compound & space group & system & functional & calculated E$_{g}$ (direct) [eV] \\
\hline
Li$_{2}$TlPO$_{4}$ & I-42m, No. 121 & - & hybrid DFT (HSE06) & 4.580 \\
HfZr$_{3}$O$_{8}$ & P1, No. 1 & (001) plane strained biaxially by +1.5% & DFT (PBEsol) & 4.000 \\
orthorhombic ZnSnN2 & Pna21 & - & hybrid DFT (HSE06) & 1.342 \\
TiHf$_{2}$S$_{6}$ & P-31m, No. 162 & - & DFT (r2SCAN) & 1.338 \\